At the r²SCAN+U+rVV10 level, As4MnNi4O26Re2Te (P3) shows a G-modulus of 62 GPa and a modulus of elasticity in tension of 153 GPa.
At the HSE06 level, F6InNiTl (P312) shows a max abs(m) in Ni atomic spheres of 1.76 Bohr magnetons.